DFT results

GeLi2Te4Tl2 [Ibam]; r2SCAN+rVV10; cell volume V (Z = 4) 1107 Å³
SrPtAl6 [P4/mmm]; HSEsol+SOC; cell volume V 156.4 Å³; number of atoms in the cell 8; volume per atom 19.56 Å³
Ca2ZnAl [Cmcm]; r2SCAN+D3(BJ)-ATM; cell volume V (16 atoms) 390.3 Å³
cubic BaO3Zr [Pm-3m]; r2SCAN+rVV10; cell volume V 73.75 Å³; number of atoms in the cell 5
AgLiPo [F-43m]; r2SCAN+rVV10; cell volume V (12 atoms) 307.7 Å³
CuAu-ordered AsGa2Sb; PET-OMat-S (machine-learned potential); cell volume V 107.5 Å³; number of formula units Z 1; volume per atom 26.87 Å³
K2Li2Se4Ti [C2/m]; HSE12; cell volume V (18 atoms) 416.4 Å³
Cr2O3 [R-3c]; r2SCAN+U; cell volume V (hexagonal axes, 30 atoms) 291.3 Å³; volume per atom 9.710 Å³
AsBi3Pt2 [P21]; DFT-PBEsol; cell volume V (12 atoms) 280.8 Å³
Cu4O3 [I41/amd]; r2SCAN0; cell volume V (Z = 4) 328.7 Å³
SrGa4Bi2Sb2 [P-3m1]; r2SCAN+rVV10; cell volume V 271.7 Å³; number of formula units Z 1
MoNSi62 [R3m]; DFT-r2SCAN; cell volume V (hexagonal axes, 192 atoms) 3802 Å³; volume per atom 19.80 Å³